Compound	Space group	Theory	Result
CaSn2Te3	Immm, No. 71	MACE-MPA-0 (machine-learned potential)	conventional cell volume 398.7 Å³; number of formula units Z 2; volume per atom 33.23 Å³
Eu2SF2	P-3m1, No. 164	r2SCAN meta-GGA	volume of the conventional unit cell (5 atoms) 99.85 Å³
Ca2In4S7O	R3m, No. 160	r2SCAN meta-GGA	unit cell volume (hexagonal axes) 967.8 Å³; number of formula units Z 3
ZnTe	F-43m, No. 216	SCAN	cell volume V (8 atoms) 225.8 Å³
Cs3Au3As2	R-3m	r²SCAN+rVV10	unit cell volume (hexagonal axes, 24 atoms) 775.4 Å³; volume per atom 32.31 Å³
NaLi7Zn4Ge4Se8S8	P1, No. 1	r²SCAN+rVV10	unit cell volume 698.2 Å³; number of formula units Z 1
NbTa5	Cmmm	DFT (PBEsol)	unit cell volume 211.8 Å³; number of atoms in the cell 12; volume per atom 17.65 Å³
Cs4Ni2O5	C2/c, No. 15	PBE+U	unit cell volume 1001 Å³; number of atoms in the cell 44
Ca2CdNiO6	P4/mmm, No. 123	DFT (PBEsol)	cell volume (Z = 1) 122.8 Å³
Y2NiZn	Amm2, No. 38	HSE06 hybrid DFT	cell volume (8 atoms) 176.7 Å³; volume per atom 22.09 Å³
Rb2ZrClI3Br2	Cm, No. 8	mBEEF	unit cell volume 737.1 Å³; number of atoms in the cell 18
Ti5WRu4	P4/mmm, No. 123	r2SCAN meta-GGA	cell volume V 147.2 Å³; number of formula units Z 1